r²SCAN predicts that TiCoP (No. 62) has an E_f of -1.1 eV atom⁻¹.